formula	symmetry	case	theory	result
Y2IrPtIn4	Amm2	(100) surface, ending in In over YPt	r2SCAN meta-GGA	WF 4.06 eV
YAg2In	Fm-3m	(100) surface, ending in 2 Ag over YIn	r2SCAN meta-GGA	WF 4.08 eV
MnAl2AsO8	Cmmm	-	r2SCAN meta-GGA	mean local plus induced spin moment per Mn atom 2.31 Bohr magnetons
Zn4P6N12S	No. 217	neutral missing zinc atom (V_Zn), μ_Zn at the Zn-rich limit	r2SCAN meta-GGA	unrelaxed defect formation energy 6.16 eV; change in net magnetisation 2 Bohr magnetons
Ba2AgTeO6	I4/m	-	r2SCAN meta-GGA	energy above the convex hull 0.0 meV per atom; crystal binding energy relative to isolated atoms 4.51 eV per atom; mass per unit volume 6.82 g/cm³; formation enthalpy with spin-orbit coupling -1.874 eV per atom
AgCuIn2Te4	No. 121	-	r²SCAN+rVV10	mass per unit volume 6.00 g/cm³; formation energy with respect to competing phases 4 meV per atom; crystal binding energy relative to isolated atoms 3.15 eV per atom
Pb2Cd2SnSe5	P-1	P-1 order with 50% unlike pairs	HSE06 hybrid DFT	theoretical band gap E_g 0.80 eV
AuNb2Se4	No. 156	-	r²SCAN+rVV10	ratio of absorption cross-section to particle volume for a small sphere suspended in water at wavelengths of 400 to 700 nm 8.0 μm²/μm³; ratio of absorption cross-section to particle volume for a small sphere suspended in water at wavelengths of 700 to 1350 nm 3.2 μm²/μm³